DFT results

Compound & Space group & System & Theory & Volume [Å³ per atom] \\
\hline
SrB2O2S2 & Pbcn & - & r2SCAN meta-GGA & 18.3 \\
Nb6VGe & Pm-3 & - & r2SCAN meta-GGA & 17.1 \\
C$_{14}$H$_{10}$B$_{2}$Cl$_{4}$O$_{4}$ & P$\bar{1}$ & - & DFT-LDA & 10.9 \\
Al$_{5}$P$_{4}$Sb & R3m & under biaxial strain of +0.5% in the (0001) plane & r2SCAN meta-GGA & 22.3 \\